First-principles data

Within r2SCAN, Al1 Mg2 Y3 (space group #164) is found to have a volume of 26.0 Å3/atom.

Within HSE06, Mg2NF (space group I41/amd) is found to have a calculated energy band gap of 3.58 eV.

a PtSeTe/SnS2 van der Waals heterostructure was studied in r2SCAN+rVV10 (remark: unreliable, as it has next to no gap), where its binding energy E_b equals 13.39 meV Å⁻², its interlayer distance equals 3.599 angstrom and its interfacial dipole shift equals -0.272 eV.

Within LDA, S2 Sb1 (space group #12) (+0.5% isotropic strain within the (001) plane) is found to have a strain energy E_s of 0.308 meV atom⁻¹ and a mean in-plane stress (negative in compression) of 0.444 GPa.

Within r2SCAN+rVV10, B11C56H33 glass (density 2.242 g/cm³) (remark: a learned potential made the glass; the glass is under strong stress; this method failed its lab check; its conductivities tend to be low) is found to have a thermal conductivity at 600 K from Allen-Feldman theory of 2.15 W/m·K.

Within HSE06, Y2Ag5F12 (space group C2/m) is found to have an optical permittivity ε_opt of 3.01, an optical refractive index of 1.73, a birefringence δ of 0.307, a reflectance R (hν < E_g) of 0.072 and an electronic polarizability α_e of 28.6 Å³ per formula unit.

A zirconium-for-dysprosium substitution (ZrDy) in B-type Dy2O3 (4i site, fractional coordinates 0.47, 0, 0.19, growth regime where this defect forms most readily) was studied in r2SCAN with HSE06 band edges (remark: further charges may be stable), where its formation energy E_f of the defect with charge +1 for a Fermi level at the top of the valence band equals -4.12 eV.

Al3 Ti5 Zn1 (space group #193) was studied in r2SCAN, where its V_zz(Zn) equals -0.83 ×10²¹ V/m², its Zn-site field-gradient asymmetry parameter equals 0.00, its modulus of the zinc nuclear quadrupole coupling e²Qq/h equals 2.44 MHz, its highest nuclear quadrupole resonance frequency of zinc equals 0.733 MHz, its V_zz(Al) equals -1.80 ×10²¹ V/m² and its Al-site field-gradient asymmetry parameter equals 0.32.

Mo2 O11 P2 (space group #62) was studied in r2SCAN, where its mean atoms-in-molecules (AIM) basin volume for Mo equals 9.2 Å³, its mean atoms-in-molecules (AIM) basin volume for P equals 2.8 Å³ and its mean atoms-in-molecules (AIM) basin volume for O equals 16.3 Å³.

La6As3TeSe2 (space group C2/m) was studied in r2SCAN+rVV10, where its elastic stiffness constant C11 equals 159 GPa, its elastic stiffness constant C12 equals 23.1 GPa, its elastic stiffness constant C13 equals 28.3 GPa, its elastic stiffness constant C22 equals 122 GPa, its elastic stiffness constant C23 equals 68.2 GPa and its elastic stiffness constant C33 equals 115 GPa.

Within HSE06, Bi1 Ni2 O7 P1 (space group #8) (fixed Ni2VPO7 cell) is found to have a ⟨d_NN⟩ of 1.742 angstrom and an average Bi-site bond length (4 nearest neighbors) of 1.952 angstrom.

CeCm3(PO4)4 (space group #8) was studied in r2SCAN+U, where its net magnetisation equals 6 μB per formula unit and its μ_0M equals 0.22 T.

Within r2SCAN+rVV10, alpha-Rb2Te is found to have a constant-volume specific heat (Cv, 298 K) of 0.248 J/(g K).

Within GFN1-xTB (tight binding), InGa2N3 (space group Imm2) (-1% biaxial strain in the (100) plane) is found to have a volume of 13.9 Å3/atom.

Within r2SCAN, Ba2 O5 Re1 (space group #62) is found to have an absolute local spin moment on Re including SOC of 0.29 Bohr magnetons.

Rb2SICl3Br2 (space group Fmm2) was studied in PBEsol, where its heat of formation equals -1.01 eV per atom.